Crystal; Space group; Method; Remark; Net moment per formula unit [μB]
hafnium zirconium nickel antimonide HfZr2Ni4Sb4; P-42m; r²SCAN; -; 0.00
CsLaS2; R-3m; r²SCAN; -; 0.00
hafnium tin sulfide HfSn2S4; Pbam; r2SCAN+rVV10; -; 0.00
intermetallic LaGdY2Bi2; C2/m; r²SCAN; another spin order may be lower; 9.27
intermetallic CrNi2Al; P4/mmm; r²SCAN; another spin order may be lower; 4.32
CaCu5-type YCo5; -; r²SCAN; -; 7.95
InS; Pnnm; r²SCAN; -; 0.00
yttrium chromium carbide YCr4C4; I4/m; vdW-DF2; doubtful; 0.38
niobium chromium nitride Nb3CrN4; C2/m; r²SCAN; not the ground state; 2.60
CsRbBr2; R-3m; r²SCAN; -; 0.00
CaSi2CN2; Cm; r²SCAN; -; 0.00
intermetallic MnRu3Pt2Pd2; Pmmm; LDA; not the ground state; 0.99
Ni15PtAl4; P4/mmm; r²SCAN; -; 6.32
C16H28CuN2O2; C2/c; CAM-B3LYP; another spin order may be lower; 1.00
zinc tantalum oxide Zn3Ta2O8; C2/c; r²SCAN; -; 0.00
chromium molybdenum boride CrMoB4; P6/mmm; HSEsol; other calculations of this phase find no net moment; 2.29
L12 CrNi3; Pm-3m; rev-vdW-DF2; -; 2.16
SrZn2Al2; I4/mmm; r2SCAN+rVV10; -; 0.00
Cs2NiH4F10; P2_1/c; r2SCAN+U; -; 0.00
yttrium titanium nickel oxide Y4TiNi3O12; P-1; r2SCAN+rVV10; another spin order may be lower; 4.0
barium uranium vanadium oxide Ba2UVO6; Fm-3m; r²SCAN; -; 0.00
intermetallic CsAu2Bi; P4/nmm; r2SCAN+rVV10; -; 0.00
IBr5Cl4; I4; rev-vdW-DF2; -; 0.00
magnesium nickel silicide Mg5Ni2Si4; C2/m; r²SCAN; -; 0.00